First-principles data

- HfBe (space group Pm-3m): DFT-r2SCAN calculated density 10.32 g/cm3, E_coh per atom 5.19 eV/atom, DOS(EF) 0.24 per eV per atom
- Pb₃GeTe₄ (space group R-3m): rev-vdW-DF2 calculated density 7.67 g/cm3, ΔE vs. competing phases 22 meV per atom
- alpha-germanium monotelluride (space group R3m): r2SCAN+rVV10 calculated density 6.12 g/cm3, E_coh per atom 3.33 eV/atom; vs measured: density 6.29 g/cm³ (rhombohedral, low-temperature, x-ray density), cohesive energy 589 kJ/mol (heats of formation)
- aragonite-type europous carbonate: DFT-r2SCAN calculated density 5.50 g/cm3, ΔE vs. competing phases -33 meV per atom, E_coh per atom 6.04 eV/atom
- ZrCuSn₂ (space group P4/nmm): DFT-r2SCAN calculated density 8.11 g/cm3, ΔE vs. competing phases -4 meV per atom, E_coh per atom 4.36 eV/atom, DOS(EF) 0.49 per eV per atom
- BiCdO₂Br (space group I4mm): r2SCAN+rVV10 calculated density 7.68 g/cm3, E_coh per atom 3.48 eV/atom
- La₈Pt₇ (space group R-3), no spin: DFT-r2SCAN calculated density 9.97 g/cm3, E_coh per atom 5.90 eV/atom, DOS(EF) 0.653 per eV per atom
- BaInI₃ (space group R3c): r2SCAN+rVV10 calculated density 4.25 g/cm3, ΔE vs. competing phases 105 meV per atom, E_coh per atom 3.21 eV/atom
- Sc₂CoGa₈ (space group P4/mmm): DFT-r2SCAN calculated density 6.60 g/cm3, ΔE vs. competing phases -3 meV per atom, E_coh per atom 3.69 eV/atom, DOS(EF) 0.32 per eV per atom
- Zr₂HfCN₂ (space group P-3m1): DFT-r2SCAN calculated density 9.035 g/cm3, avg. NN distance rNN 2.271 Å, a-axis lattice constant 3.264 Å, c-axis lattice parameter 7.989 Å, average of the 6 shortest interatomic distances from the Hf site 2.250 Å
- Cu2ZrCl6 (space group C2): DFT-r2SCAN calculated density 3.32 g/cm3, ΔE vs. competing phases 27 meV per atom, E_coh per atom 3.76 eV/atom
- hcp Mg (space group P63/mmc): DFT-PBEsol calculated density 1.796 g/cm3, avg. NN distance rNN 3.148 Å, a-axis lattice constant 3.188 Å, c-axis lattice parameter 5.106 Å, average of the 12 shortest interatomic distances from the Mg site 3.168 Å; vs measured: density 1.74 g/cm³ (HCP, 298 K), a = 3.209, c = 5.209 Å (hcp)
- Ta₄CrB₃ (space group I4/mcm): DFT-r2SCAN calculated density 13.68 g/cm3, E_coh per atom 7.40 eV/atom, DOS(EF) 0.285 per eV per atom
- Hf3Te2 (space group I4/mmm): r2SCAN+D4 calculated density 10.43 g/cm3, ΔE vs. competing phases -35 meV per atom, DOS(EF) 0.37 per eV per atom
- ScTaNi₂Si₂ (space group Pmn2₁): DFT-r2SCAN calculated density 7.99 g/cm3, ΔE vs. competing phases 21 meV per atom, E_coh per atom 5.90 eV/atom, DOS(EF) 0.12 per eV per atom
- potassium palladium(II) chloride (space group P4/mmm): r2SCAN+rVV10 calculated density 2.76 g/cm3, E_coh per atom 3.31 eV/atom; vs measured: density 2.7 g/cm³